First-principles data

With DFT (PBEsol), we obtain for GaSc₂Mg [P4/mmm] a density of states within about 0.2 eV of the Fermi level of 0.863 states/eV per atom, a mean Fermi velocity of 2.839 10⁵ m/s, a shear modulus (Hill average) of 34.20 GPa, a Young's modulus (Hill average) of 87.77 GPa, an elastic constant C11 of 128.0 GPa and an elastic constant C12 of 11.34 GPa.
With DFT (PBEsol), we obtain for Ga₅IrU [P4/mmm] a density of states within about 0.2 eV of the Fermi level of 0.582 states/eV per atom.